At the r2SCAN+rVV10 level, C10H12Se4 (space group P21/c) shows a hole effective mass along [010] of 2.9 m₀, a hole effective mass at 7 degrees from the direction perpendicular to the ab plane of 3.9 m₀ and an effective mass of holes at 7° to the a-axis of 15 m₀.